AlPtTa (F$\bar{4}$3m, #216), in the unit cell of TaPtGa | hybrid DFT (HSE06) | calculated bandgap energy: 1.21 eV
Y3As2Bi (P-3m1), -1.6% biaxial strain in the (0001) plane | DFT (LDA) | calculated bandgap energy: 0.00 eV
Ag$_3$PdZr$_4$ (P4/mmm, #123) | hybrid DFT (HSE06) | calculated bandgap energy: 0.00 eV
BP3O6N2 (C2) | an optimally tuned hybrid | calculated bandgap energy: 9.10 eV
Al$_2$AsMgSbSe$_4$ (R3m, #160) | G0W0 with spin-orbit coupling | calculated bandgap energy: 1.96 eV
CrCs$_3$F$_7$ (Pbam, #55) | r2SCAN+U | calculated bandgap energy: 0.98 eV
YNi2P2 (P4/nmm) | hybrid DFT (HSE06) | calculated bandgap energy: 0.00 eV
IrLa$_3$Pd$_2$Sn$_3$ (P$\bar{6}$2m, #189) | hybrid DFT (HSE06) | calculated bandgap energy: 0.00 eV